First-principles data

formula & symmetry & functional & bare plasma frequency ω_pl [eV] & RMS Fermi velocity [×10⁵ m/s] & λ × ρ_0 [×10⁻¹⁶ Ω m²] & minimum plasma frequency [eV] & maximum plasma frequency [eV] & ρ × λ (best axis) [×10⁻¹⁶ Ω m²] \\
\hline
BaPt4Sn2 & I4/mcm & DFT-r2SCAN & 4.11 & 5.61 & 17.5 & 3.54 & 5.07 & 11.5 \\
Ce2TaIr4Si3 & P-4m2 & DFT-r2SCAN & 1.37 & 1.20 & 42.0 & 0.72 & 1.60 & 32.3 \\
Pd6Cu5S & Immm & DFT-r2SCAN & 3.06 & 3.74 & 20.5 & 2.84 & 3.27 & 18.4 \\
CrNi2Rh & P4/mmm & DFT-r2SCAN & 5.14 & 3.15 & 6.90 & 5.06 & 5.30 & 6.13 \\
Hf6FeAl2 & P-62m & DFT-r2SCAN & 3.06 & 2.81 & 17.7 & 1.55 & 4.83 & 8.42 \\
U2ScB6C3 & P6/mmm & DFT-r2SCAN & 2.14 & 2.10 & 25.8 & 2.13 & 2.16 & 23.2 \\
Hf4TiZn & P4/mmm & DFT-r2SCAN & 3.09 & 3.01 & 17.0 & 2.67 & 3.28 & 14.7 \\
Ba2RuPtGa6 & R-3m & DFT-r2SCAN & 2.54 & 3.83 & 30.5 & 2.18 & 2.70 & 27.2 \\
Nb5Cu4Ge4 & I4/m & DFT-r2SCAN & 2.44 & 3.44 & 29.5 & 2.12 & 2.97 & 20.7 \\
SrMgPdGa & R3m & DFT-r2SCAN & 4.49 & 6.67 & 17.9 & 2.43 & 5.23 & 13.9 \\
Sr2Au3AlSn4 & P-4m2 & DFT-r2SCAN & 4.41 & 8.70 & 23.3 & 2.07 & 5.20 & 17.1 \\
Ir2ZrGa & I4/mmm & DFT-r2SCAN & 5.46 & 8.81 & 14.8 & 2.43 & 8.82 & 5.84 \\